First-principles data

| Compound | Space group | Theory | Result |
|---|---|---|---|
| MnIn(BF4)2 | P-3m1, no. 164 | r2SCAN+U | formation energy relative to the convex hull 179 meV per atom; mass density 2.97 g/cm³ |
| Tl3CeBi3Se8 | R-3m | r2SCAN+rVV10 | formation energy relative to the convex hull 37 meV per atom; atomisation energy per atom 3.46 eV per atom; mass density 7.17 g/cm³; formation energy per atom including spin-orbit coupling -0.667 eV per atom |
| MgCd2PuO6 | R3, no. 146 | r2SCAN+U | formation energy relative to the convex hull 67 meV per atom; mass density 7.72 g/cm³ |
| CaAg2NpCl8 | P2/m, no. 10 | r2SCAN+rVV10 | formation energy relative to the convex hull 32 meV per atom; atomisation energy per atom 3.81 eV per atom; mass density 4.06 g/cm³; formation energy per atom including spin-orbit coupling -1.808 eV per atom |
| Ca3(BH4)3(BO3) | Cmc21, no. 36 | DFT (r2SCAN) | formation energy relative to the convex hull 0.0 meV per atom; atomisation energy per atom 4.16 eV per atom; mass density 1.77 g/cm³ |
| NaLiSiF6 | P312, no. 149 | DFT (r2SCAN) | formation energy relative to the convex hull 0.0 meV per atom; atomisation energy per atom 4.77 eV per atom; mass density 2.85 g/cm³ |
| C8H17Cl4N3O4Sn | Ima2, no. 46 | r2SCAN+rVV10 | formation energy relative to the convex hull 160 meV per atom; atomisation energy per atom 4.24 eV per atom; mass density 1.97 g/cm³; formation energy per atom including spin-orbit coupling -0.565 eV per atom |
| K3AgMn2Cl8 | P-3m1 | r2SCAN+U+rVV10 | formation energy relative to the convex hull 95 meV per atom; mass density 2.59 g/cm³ |